First-principles data

Formula  Functional  Remark  Young's modulus [GPa]  Mean coordination  Mean bond length [Å]  Formation energy [eV/atom]  Pressure [GPa]
amorphous Si83N17 at 2.247 g/cm³  r2SCAN+rVV10  a learned potential made the glass  118.438  3.764  2.227  -0.033  -4.454
a-SiCN:H (27 at.% Si, 48 at.% C, 10 at.% N and 15 at.% H, mass density 2.221 g cm⁻³)  r2SCAN+rVV10  a learned potential made the glass  154.324  3.460  1.749  0.125  -2.242